DFT results

Calculations on BiSe2 in C2/m with r²SCAN + spin-orbit coupling (remark: The undoped crystal's own electrons and holes change the coefficient by 10 μV/K or more up to 10¹⁹ per cm³ at 600 K and up to 10²⁰ at 900 K, and the second set's often at heavier doping and lower temperature too. Those values, of which some even have their sign reversed, hang on the gap, and on giving electrons and holes the same relaxation time. r2SCAN usually makes a gap too narrow. HSE06 gives these bands a gap of 0.45 eV) yield a thermopower S (undoped, T = 300 K) of -178 μV K⁻¹, a thermopower S (undoped, T = 600 K) of -67 μV K⁻¹ and a thermopower S (undoped, T = 900 K) of -40 μV K⁻¹.